First-principles data

- Cs5GeAs3 (Pnma): r2SCAN+rVV10 formation energy -0.60 eV per atom
- ScFeAl5 (P4/mmm): DFT (r2SCAN) volume 16.3 Å³ per atom
- LaNiIn4 (Cmcm), Ni 2p core level, reference: NiAl, in space group 221: DFT (r2SCAN) binding energy from the Fermi level 852.37 eV, binding energy shift -0.43 eV, initial state part of the shift -0.36 eV, screening part of the shift -0.07 eV
- SrZrO3 (Pnma, No. 62): DFT (r2SCAN) (remark: without LO-TO splitting) highest zone-center phonon frequency 788 cm⁻¹
- Mg2IrPt (P4/mmm, No. 123): DFT (r2SCAN) electrons per atom (filled shells, Ir 5d) 8.6, band centre from the Fermi level (filled shells, Ir 5d) -1.94 eV, electrons per atom (filled shells, Pt 5d) 9.4, band centre from the Fermi level (filled shells, Pt 5d) -3.15 eV
- ScCoB4 (Pbam, No. 55): DFT (r2SCAN) shear modulus 185 GPa, Young's modulus 441 GPa, Poisson ratio 0.19, density 4.76 g/cm³, hydrostatic bulk modulus 233 GPa, universal anisotropy index 0.20
- PdSn (P63/mmc): SOGGA lowest optical phonon at the zone centre (negative if imaginary) 115.7 cm⁻¹
- Au3Zn2Sn2 (C2/m, No. 12): DFT (r2SCAN) mean Bader charge (Au) -0.74 e, mean Bader charge (Zn) 0.57 e, mean Bader charge (Sn) 0.55 e
- Y5Ge3 (P63/mcm, No. 193), at 600 K: DFT (r2SCAN) median free path (heat carriers) 10 nm, median speed (heat carriers) 2.7 km/s, median lifetime (heat carriers) 3.8 ps
- HfNi2Ru4Zn (Amm2, No. 38): hybrid DFT (HSE06) density of states within about 0.2 eV of the Fermi level 0.624 states/eV per atom
- ZnMoTeO6 (P21212, No. 18), fluorine on the oxygen site, site 4c at 0.22 0.67 0.11: r2SCAN+rVV10 with HSE06 band edges transition level above valence band (+1/0) 3.32 eV, transition level below conduction band (+1/0) 0.81 eV, transition level above valence band (0/-1) 3.35 eV, transition level below conduction band (0/-1) 0.78 eV
- SrAg5 (P6/mmm, No. 191), +3% biaxial strain in the (11-20) plane, other dimensions held: CHGNet 0.3.0 (machine-learned potential) energy relative to the unstrained cell 12.18 meV/atom, mean in-plane stress, positive in tension 2.680 GPa
- ordered Ga0.5Al0.5N (Pmc21, No. 26), beryllium on the aluminum site: r2SCAN, against HSE06's band edges defect's deepest level, from the nearer band edge 0.94 eV, defect's acceptor level, above the valence-band top 0.94 eV
- Ba2SrO3 (Fddd): DFT (r2SCAN) vibrational free energy (50 K) 33 meV/atom, vibrational free energy (100 K) 29 meV/atom, vibrational free energy (200 K) 10 meV/atom, vibrational free energy (298 K) -20 meV/atom, vibrational free energy (600 K) -153 meV/atom, vibrational free energy (1000 K) -389 meV/atom
- RhPtZnSn (Pmmm, No. 47): hybrid DFT (HSE06) elastic Debye temperature 306.6 K
- ordered AgGaTe0.5S1.5 (C2, No. 5): AMSET without the carriers' screening of phonons (r2SCAN's bands fitted to HSE06's, with spin-orbit coupling) mobility of electrons at 600 K by AMSET 117 cm²/(V s), peak power factor with electrons at 600 K by AMSET 4.8 μW/(cm K²), Seebeck coefficient with 10¹⁹ electrons per cm³ at 600 K by AMSET -179 μV/K, peak figure of merit with electrons at 600 K for an assumed lattice 0.24, mobility of electrons at 600 K by AMSET along the second-best axis 114 cm²/(V s), rate at which polar phonons scatter electrons in the pure crystal at 600 K 71.2 per ps
- SrMg16Al12 (R3m, No. 160): DFT (r2SCAN) volume 20.4 Å³ per atom
- O66.67Zr33.33 glass, electrons trapped by the film itself, mean over sites: hybrid DFT (HSE06) (remark: this method missed its lab check; a learned potential made the glass) vertical level above valence band (charge -1 to 0) 3.44 eV, vertical level below conduction band (charge -1 to 0) 1.76 eV, vertical level above valence band (charge -2 to -1) 3.80 eV, vertical level below conduction band (charge -2 to -1) 1.41 eV
- ScHf5N6 (C2/m, No. 12): DFT (r2SCAN) bulk modulus 271 GPa
- EuNiIO6 (P312, No. 149): DFT (r2SCAN) magnetisation 0.81 T, spin polarisation at Fermi level 100 %
- BeCu2GeTe4 (I-42m): DFT (LDA) density of states within about 0.4 eV of the Fermi level 0.276 states/eV per atom
- RaSr3Sn4O12 (Amm2): DFT (r2SCAN) formation energy -2.44 eV per atom
- Na4SnS4 (P-421c, No. 114): DFT (r2SCAN) highest polar longitudinal frequency 369 cm-1
- HfZrTaS6 (P312, No. 149), neutral interstitial zirconium, 27-atom cell: DFT (LDA) density of states within about 0.4 eV of the Fermi level 0.415 states/eV per atom
- SrLaCoO4 (Cmcm): r2SCAN+U density 6.53 g/cm³
- Y2Ag (Pnma, No. 62): DFT (r2SCAN) colour CIELAB (L*) 77, colour CIELAB (a*) 1, colour CIELAB (b*) 8, colour CIELAB (C*) 8
- CaZrTa2O6 (Pmmm, No. 47): r2SCANh net magnetic moment 0.00 μB per atom
- Bi2IrSe5 (P-1, No. 2): r2SCAN+rVV10 volume 25.2 Å³ per atom
- Ca2AgSn2 (P4/mbm, No. 127): DFT (r2SCAN) colour CIELAB (L*) 79, colour CIELAB (a*) 0.00, colour CIELAB (b*) 12, colour CIELAB (C*) 12
- Sr3Ga3Ge2SbO14 (P321): r2SCAN shifted to the HSE06 gap onset of direct absorption at 1 per μm 5.27 eV, calculated onset above band gap 0.22 eV, onset of direct absorption at 10 per μm 5.86 eV, direct absorption at 589 nm 0.00 per μm, efficiency of an ideal solar cell 0.5 μm thick by direct absorption 0.0 %
- Tl2CdGeS4 (I-42m), (110) surface: DFT (r2SCAN) surface energy 0.13 J/m²
- Pa3Pd2Si4 (C2/m): DFT (r2SCAN) mean interband ε2 from 800 to 2500 nm 36